DFT results

At the DFT-PBEsol level, InFe in P4/mmm shows a unit cell volume of 30.74 Å³ and a number of formula units Z of 1.
According to mBEEF, cadmium oxide in Fm-3m has a unit cell volume (Z = 4) of 107.2 Å³.
According to DFT-PBE, SnIn2ZnO6 in P-6m2 has a unit cell volume of 131.6 Å³ and a number of atoms in the cell of 10.
According to PET-OMat-S (machine-learned potential), FeHf2Si2 in P4/mbm has a volume of the conventional unit cell of 157.3 Å³, a number of formula units Z of 2 and a volume per atom of 15.73 Å³.